crystal  system  method  net magnetization [μB per atom]
YFe₄Ge₂  (100)-cut slab, thickness of about 7 Å, with substitution of the outermost Ge by Si  HSE06  1.47